DFT-r2SCAN run on Li4AlSbO6 (C2) finished: Pugh's ductility index (B/G) = 1.47, longitudinal sound velocity = 7.16 km/s, transverse sound velocity = 4.28 km/s, mean sound velocity vm = 4.73 km/s, T_Debye = 681 K, minimum lattice thermal conductivity = 2.0 W m⁻¹ K⁻¹
DFT-r2SCAN run on Ti6Si2S (P-62m) (remark: metallic, and in good metals electrons carry most of the heat) finished: Pugh's ductility index (B/G) = 1.96, longitudinal sound velocity = 7.51 km/s, transverse sound velocity = 4.14 km/s, mean sound velocity vm = 4.61 km/s, T_Debye = 556 K, minimum lattice thermal conductivity = 1.4 W m⁻¹ K⁻¹
r2SCAN+U run on CoMnP2O7 (P1) finished: Pugh's ductility index (B/G) = 2.46, longitudinal sound velocity = 7.24 km/s, transverse sound velocity = 3.72 km/s, mean sound velocity vm = 4.17 km/s, T_Debye = 555 K, minimum lattice thermal conductivity = 1.6 W m⁻¹ K⁻¹
DFT-r2SCAN run on NbPtZn (P63/mmc) (remark: metallic, and in good metals electrons carry most of the heat) finished: Pugh's ductility index (B/G) = 2.57, longitudinal sound velocity = 4.92 km/s, transverse sound velocity = 2.49 km/s, mean sound velocity vm = 2.79 km/s, T_Debye = 335 K, minimum lattice thermal conductivity = 0.89 W m⁻¹ K⁻¹
DFT-r2SCAN run on Ca3PtSn5 (P-62m) (remark: metallic, and in good metals electrons carry most of the heat) finished: Pugh's ductility index (B/G) = 4.89, longitudinal sound velocity = 3.29 km/s, transverse sound velocity = 1.32 km/s, mean sound velocity vm = 1.49 km/s, T_Debye = 150 K, minimum lattice thermal conductivity = 0.37 W m⁻¹ K⁻¹
DFT-r2SCAN run on LaAgF4 (P4/mmm) finished: Pugh's ductility index (B/G) = 3.11, longitudinal sound velocity = 4.35 km/s, transverse sound velocity = 2.06 km/s, mean sound velocity vm = 2.32 km/s, T_Debye = 275 K, minimum lattice thermal conductivity = 0.74 W m⁻¹ K⁻¹
r2SCAN+U run on Co2P5O16 (P2/c) finished: Pugh's ductility index (B/G) = 1.24, longitudinal sound velocity = 5.92 km/s, transverse sound velocity = 3.69 km/s, mean sound velocity vm = 4.07 km/s, T_Debye = 520 K, minimum lattice thermal conductivity = 1.4 W m⁻¹ K⁻¹
r2SCAN+U run on MgTiSn(PO4)3 (R3c) finished: Pugh's ductility index (B/G) = 2.36, longitudinal sound velocity = 7.65 km/s, transverse sound velocity = 3.98 km/s, mean sound velocity vm = 4.46 km/s, T_Debye = 571 K, minimum lattice thermal conductivity = 1.6 W m⁻¹ K⁻¹
r2SCAN+rVV10 run on Nb2MoTe4Se2 (R3m) (remark: metallic, and in good metals electrons carry most of the heat) finished: Pugh's ductility index (B/G) = 1.64, longitudinal sound velocity = 3.08 km/s, transverse sound velocity = 1.78 km/s, mean sound velocity vm = 1.98 km/s, T_Debye = 201 K, minimum lattice thermal conductivity = 0.43 W m⁻¹ K⁻¹
DFT-r2SCAN run on Ti3RhN (Cmcm) (remark: metallic, and in good metals electrons carry most of the heat) finished: Pugh's ductility index (B/G) = 2.09, longitudinal sound velocity = 7.13 km/s, transverse sound velocity = 3.85 km/s, mean sound velocity vm = 4.30 km/s, T_Debye = 539 K, minimum lattice thermal conductivity = 1.5 W m⁻¹ K⁻¹
r2SCAN+rVV10 run on C8H8N2O2S4Zn (P-1) finished: Pugh's ductility index (B/G) = 2.37, longitudinal sound velocity = 3.19 km/s, transverse sound velocity = 1.66 km/s, mean sound velocity vm = 1.85 km/s, T_Debye = 241 K, minimum lattice thermal conductivity = 0.69 W m⁻¹ K⁻¹
DFT-r2SCAN run on Ba3Bi2O6 (P-1) finished: Pugh's ductility index (B/G) = 1.91, longitudinal sound velocity = 3.12 km/s, transverse sound velocity = 1.73 km/s, mean sound velocity vm = 1.93 km/s, T_Debye = 208 K, minimum lattice thermal conductivity = 0.48 W m⁻¹ K⁻¹